First-principles data

## rutile O₂Ru, +4.5% shear strain between [100] and [001]
OFR2 results
589 nm reflectivity: 40.90 %
real refractive index (589 nm): 0.660
k (589 nm): 1.308
real refractive index (193 nm): 2.235
k (193 nm): 1.311

## Al₅As₂NSb₂ (Cm, no. 8)
r²SCAN results
589 nm reflectivity: 28.65 %
real refractive index (589 nm): 3.282
k (589 nm): 0.252
real refractive index (193 nm): 1.397
k (193 nm): 2.473

## Ga₃InPSb₃ (Amm2, no. 38), +3% biaxial strain in the (100) plane, other dimensions held
r²SCAN results
589 nm reflectivity: 40.67 %
real refractive index (589 nm): 3.983
real refractive index (193 nm): 0.866
k (193 nm): 2.264